Simulation summary

Task: estimate the r²SCAN+rVV10 result for a sheet of W2S2SeTe (remark: doubtful).
Answer: ionization energy 5.7 eV

Task: estimate the sX-LDA result for a (001) film of RbAgS3 (about 10 Å thick (on the ordered crystal's own axes)).
Answer: ionization energy 5.2 eV

Q: What does r²SCAN give for the (100) surface of As2Se5 (Fdd2)?
A: The surface ionization energy is 5.6 eV.

Task: estimate the HSE06 result for the (0 1 0) facet of tin(II) methylphosphonate (P2$_1$/c) (outermost layer H, subsurface H and C, from the bulk band edges).
Answer: surface ionization energy 6.2 eV

Task: estimate the HSE06 result for the (11$\bar{2}$0) facet of CaLaAsSe (R3m) (6.4 Å thick film).
Answer: surface ionization energy 3.8 eV

Q: What does r²SCAN give for the (3 0 $\bar{1}$) facet of LaEr$_3$S$_6$ (P2$_1$/m) (outermost layer 2 S, subsurface S, from the bulk band edges) (remark: 4f levels left out)?
A: The surface ionization energy is 6.3 eV.

Task: estimate the r²SCAN+U result for the (001) surface of Rb2NaCoF6 (Immm) (ending in NaCoF4 over F, from the bulk band edges).
Answer: surface ionization energy 7.7 eV

Task: estimate the HSE06 result for the (100) surface of BeCdSn2As4 (I-4) (14.5 Å film).
Answer: surface ionization energy 5.0 eV